Computed values

r2SCAN+rVV10 gives C15H20O4S in P-1 an E_above_hull of 180 meV/atom, a cohesive energy of 4.66 eV atom⁻¹ and a theoretical density of 1.44 g/cc.
DFT-r2SCAN predicts that ZrTa2B4 in Immm has a maximum ρλ over the transport axes of 25.4 ×10⁻¹⁶ Ω m².
DFT-HSE06 gives a (001)-oriented surface of Cu3GaAl2Se6 in C2 (terminated by CuGaSe2 over CuAlSe2 and CuGaSe2, from the bulk band edges) an E_vac − E_CBM of 3.9 eV.
DFT-r2SCAN predicts that HfPN3 in C2/c has a m*_DOS (electrons) of 2.0 m₀, a NC (300 K) of 7.1e+19 cm⁻³, an energy separation between the two lowest conduction bands of 0.23 eV, a hole effective mass mh* of 1.4 m₀, a mdh* of 1.7 m₀ and a valence-band effective DOS at room temperature of 5.5e+19 cm⁻³.
DFT-r2SCAN predicts that Cr2GaGe in I4/mcm has a net spin moment of 0.0 μB per atom.
r2SCAN+U gives Mn3MoO6 in R-3 a calculated Kane energy parameter of the lowest vertical band-to-band transition of 0.48 eV, a calculated energy of the absorption threshold above the fundamental gap of 0.21 eV, an optical birefringence at 589 nm of 0.252 and an optical constant n at 589 nm of 2.11.
DFT-r2SCAN predicts that HfPdCuAl in P-6m2 has an unscreened free-electron (Drude) plasma energy of 3.84 eV, a minimum unscreened plasma energy over polarizations of 2.42 eV, a lowest-energy plasmon of 14.23 eV, a solar-weighted absorptance of an optically thick sample of 48 %, a luminous transmittance T_lum for a 10 nm thin film of 30 % and an energy width ΔE of the hyperbolic window of 0.00 eV.
HSEsol+SOC predicts that Sc3C2 in P-3m1 has a calculated bandgap of 0.0 eV.
DFT-r2SCAN predicts that Sr3IrGa in Pmmn has a Fermi-level density of states g(EF) in the presence of SOC of 0.63 per eV per atom.
DFT-HSE06 predicts that ZnSb2 in P-3m1 (remark: doubtful: it includes the strain energy of another functional's geometry) has a formation energy per atom of 0.1 eV atom⁻¹.
DFT-r2SCAN predicts that AuGaAl in P4_2/mmc has a number of electrons in occupied 3p states per Al atom of 2.1 and a band center ε_3p − EF of occupied Al states of -3.99 eV.
SOGGA predicts that NbCu2Al in Fm-3m has a DOS within ~0.2 eV of EF of 0.722 states/eV per atom, a mean Fermi velocity ⟨vF⟩ of 3.007 10⁵ m/s, a Voigt–Reuss–Hill shear modulus of 45.85 GPa, an E_VRH of 126.2 GPa, an elastic stiffness c11 of 196.0 GPa and an elastic stiffness c12 of 157.2 GPa.